{"formula": "SrYSe2F", "sg": "P4/nmm", "case": "(100) surface, 8.1 Å film", "xc": "optB88-vdW", "remark": "doubtful: it includes the strain energy of another functional's geometry", "surface formation energy [J m-2]": 0.82}
{"formula": "(001)-oriented MgSnSi2O6 surface", "sg": "C2/c, #15", "case": "film thickness 10.3 Å", "xc": "rev-vdW-DF2", "remark": "doubtful: it includes the strain energy of another functional's geometry", "surface formation energy [J m-2]": 0.81}
{"formula": "(11-20)-oriented BaAuSn surface", "sg": "P6_3/mmc, #194", "case": "film thickness 4.7 Å", "xc": "MACE-MPA-0 (machine-learned potential)", "surface formation energy [J m-2]": 0.54}
{"formula": "MnNi4Ga3", "sg": "P4/mmm", "case": "(001) surface", "xc": "DFT (r2SCAN)", "surface formation energy [J m-2]": 1.90}
{"formula": "(10-10)-oriented Hf6GaSb2 surface", "sg": "P-62m, #189", "case": "film thickness 19.4 Å", "xc": "MACE-MPA-0 (machine-learned potential)", "surface formation energy [J m-2]": 1.36}
{"formula": "(20-5)-oriented GeSb3Te6 surface", "sg": "P2_1/m, #11", "xc": "r2SCAN+rVV10", "surface formation energy [J m-2]": 0.21}
{"formula": "Hf2AsSe2", "sg": "R-3m", "case": "(0001) surface", "xc": "r2SCAN+D4", "surface formation energy [J m-2]": 0.12}
{"formula": "(001)-oriented Pd3S surface", "sg": "Cmcm, #63", "xc": "DFT (r2SCAN)", "surface formation energy [J m-2]": 1.06}
{"formula": "LiMg2CdAlS5", "sg": "Cc", "case": "(310) surface", "xc": "r2SCAN+rVV10", "remark": "may be polar", "surface formation energy [J m-2]": 0.71}
{"formula": "(110)-oriented Pd2Au2Ag3 surface", "sg": "C2/m, #12", "case": "film thickness 7.3 Å", "xc": "r2SCAN+SOC", "surface formation energy [J m-2]": 1.42}
{"formula": "HgCd2ZnSb4", "sg": "P21", "case": "(111) surface", "xc": "DFT (r2SCAN)", "surface formation energy [J m-2]": 0.35}
{"formula": "(110)-oriented Hg4Te3Se surface", "sg": "Pmn2_1, #31", "xc": "r2SCAN+rVV10", "surface formation energy [J m-2]": 0.22}